Task: estimate the vdW-DF3-opt2 result for Au5Zn4Si (P4/mmm).
Answer: DOS within ~0.2 eV of E$_F$ 0.251 states/eV per atom

Q: What does HSE06 give for the (102) facet of ZnTiN$_2$ (I$\bar{4}$2d, #122) (outermost layer ZnTiN$_2$, subsurface ZnTiN$_2$, from the bulk band edges)?
A: The surface ionization potential (IP) is 5.24 eV.